{"formula": "Cu2ZnSiTeS3", "sg": "Cm", "xc": "r2SCAN shifted to the HSE06 gap", "RI (long-wavelength limit)": 2.67, "optical permittivity ε_opt": 7.15, "n(589 nm)": 2.94, "long-wavelength birefringence": 0.126, "birefringence value (Δn) at λ = 589 nm": 0.196, "direct absorption onset at α = 1 μm⁻¹ [eV]": 2.15}
{"formula": "PN4H8I", "sg": "P4/nbm", "xc": "r2SCAN+rVV10 shifted to the HSE06 gap", "RI (long-wavelength limit)": 1.68, "optical permittivity ε_opt": 2.83, "n(589 nm)": 1.71, "long-wavelength birefringence": 0.074, "birefringence value (Δn) at λ = 589 nm": 0.077, "Abbe no.": 37}
{"formula": "Hg2O2HBr", "sg": "Cmmm", "xc": "r2SCAN shifted to the HSE06 gap", "RI (long-wavelength limit)": 2.06, "optical permittivity ε_opt": 4.23, "n(589 nm)": 2.15, "long-wavelength birefringence": 0.242, "birefringence value (Δn) at λ = 589 nm": 0.240, "direct absorption onset at α = 1 μm⁻¹ [eV]": 2.60}
{"formula": "Tl2CaSnO6", "sg": "R3", "xc": "r2SCAN shifted to the HSE06 gap", "RI (long-wavelength limit)": 2.21, "optical permittivity ε_opt": 4.89, "n(589 nm)": 2.41, "long-wavelength birefringence": 0.088, "birefringence value (Δn) at λ = 589 nm": 0.067, "direct absorption onset at α = 1 μm⁻¹ [eV]": 2.31}
{"formula": "Ca3Mg2V3O12", "sg": "I41/acd", "xc": "r2SCAN+U shifted to the HSE06 gap", "RI (long-wavelength limit)": 1.95, "optical permittivity ε_opt": 3.81, "n(589 nm)": 2.07, "long-wavelength birefringence": 0.011, "birefringence value (Δn) at λ = 589 nm": 0.070, "direct absorption onset at α = 1 μm⁻¹ [eV]": 2.15}
{"formula": "Bi2NiF8", "sg": "C2/m", "xc": "r2SCAN+U+rVV10 shifted to the HSE06 gap", "RI (long-wavelength limit)": 1.78, "optical permittivity ε_opt": 3.18, "n(589 nm)": 1.81, "long-wavelength birefringence": 0.091, "birefringence value (Δn) at λ = 589 nm": 0.093, "Abbe no.": 46}
{"formula": "LiPN2", "sg": "P43212", "xc": "r2SCAN shifted to the HSE06 gap", "RI (long-wavelength limit)": 1.96, "optical permittivity ε_opt": 3.82, "n(589 nm)": 1.98, "long-wavelength birefringence": 0.006, "birefringence value (Δn) at λ = 589 nm": 0.008, "Abbe no.": 50}
{"formula": "Yb2(C2O4)(HPO3)2·4H2O", "sg": "P-1", "xc": "r2SCAN shifted to the HSE06 gap", "RI (long-wavelength limit)": 1.56, "optical permittivity ε_opt": 2.42, "n(589 nm)": 1.57, "long-wavelength birefringence": 0.086, "birefringence value (Δn) at λ = 589 nm": 0.089, "Abbe no.": 73}